Simulation summary

With r2SCAN, we obtain for CaF2-type cobalt disilicide (CoSi2) a mean linear thermal expansion coefficient at 300 K of 7.822 10⁻⁶/K, a mean Grüneisen parameter at 300 K of 1.672, a heat capacity at constant pressure at 300 K of 64.23 J/(mol K) and an entropy at 298.15 K of 59.43 J/(mol K). As measured, it has a linear thermal expansion coefficient of 10.14 10⁻⁶/K, a heat capacity of 15.62 cal/(mol K) (293 K) and a standard entropy of 15.3 cal/(mol K) (CaF2 type, 298 K).